First-principles data

[HSE06] C9H13N3O3 [P-1, triclinic]: computed smallest valence-to-conduction band separation at the same k-point = 3.52 eV, computed SOC-corrected band gap = 3.51 eV
[GW (G0W0 from r2SCAN)] yavapaiite-type BaSn(PO4)2: computed smallest valence-to-conduction band separation at the same k-point = 7.49 eV, QP renormalization factor Z_VBM = 0.80, quasiparticle weight at the conduction band minimum = 0.85, computed SOC-corrected band gap = 7.36 eV, computed smallest direct gap including spin–orbit coupling (SOC) = 7.49 eV; vs measured: optical gap = 3.65 eV (UV absorption edge, UV-Vis absorption)
[HSE06] chalcopyrite-type LiPN2: computed smallest valence-to-conduction band separation at the same k-point = 6.04 eV, computed SOC-corrected band gap = 5.14 eV
[HSE06] RbEuPSe4 [P2_1/m, monoclinic]: computed smallest valence-to-conduction band separation at the same k-point = 1.57 eV
[r2SCANh] SrO2 [I4/mmm, tetragonal]: computed smallest valence-to-conduction band separation at the same k-point = 4.33 eV
[HSE06] MgAl4HfN6 [Cm]: computed smallest valence-to-conduction band separation at the same k-point = 5.10 eV, computed SOC-corrected band gap = 4.90 eV
[r2SCAN+U] SnVO4 [I4_1md, tetragonal]: computed smallest valence-to-conduction band separation at the same k-point = 1.25 eV
[HSE06] Cs2KInAs2 [Ibam, orthorhombic]: computed smallest valence-to-conduction band separation at the same k-point = 1.55 eV, computed SOC-corrected band gap = 1.42 eV
[HSE06] InGaGeF6 [P3m1]: computed smallest valence-to-conduction band separation at the same k-point = 4.31 eV, computed SOC-corrected band gap = 4.22 eV
[HSE06] KIn(CN)4 [I4_1/a, tetragonal]: computed smallest valence-to-conduction band separation at the same k-point = 7.67 eV, computed SOC-corrected band gap = 7.56 eV
[r2SCAN+rVV10] K3InCl6 [P2_1/c, monoclinic]: computed smallest valence-to-conduction band separation at the same k-point = 4.20 eV
[HSE06] CuAu-I ordered InGaAs2 [P-4m2, tetragonal]: computed smallest valence-to-conduction band separation at the same k-point = 0.71 eV, computed SOC-corrected band gap = 0.58 eV; vs measured: Ga0.5In0.5As (alloy, F-43m): band gap = 0.72 eV (polycrystal, 300 K, direct, n = 5e16 to 2.5e18 cm-3, photoconductivity), band gap = 0.81 eV